Crystal	lab value	Method	Formation energy from the elements [eV per atom]
wolframite nickel tungstate	formation enthalpy = -270.9 kcal/mol, or -1.958 eV/atom (298 K)	r2SCAN+U	-1.94